First-principles data

BaY2Mg9 (R-3m) by r²SCAN → site moments (Y) 0.12 μB
orthorhombic K3GdGe3O8(OH)2 (Pnma, #62) by r²SCAN → site moments (Gd) 6.84 μB
triclinic C18H16CoN14O2 (P-1, #2) by r²SCAN+rVV10 → site moments (Co) 2.57 μB
monoclinic EuBS3O12 (C2/c, #15) by r²SCAN → site moments (Eu) 5.97 μB
Fe2Co5Ge (Pbam) by r²SCAN → site moments (Fe) 3.01 μB, site moments (Ge) -0.04 μB
rhombohedral Hf2CrMn3 (R-3m, #166) by r²SCAN → site moments (Hf) -0.48 μB, site moments (Cr) -2.59 μB, site moments (Mn) 2.68 μB
monoclinic Ag2CuInF6 (P21/c, #14) by r²SCAN → site moments (Cu) 0.20 μB
orthorhombic LiBaPu2N4 (Cmcm, #63) by r²SCAN → site moments (Pu) 3.42 μB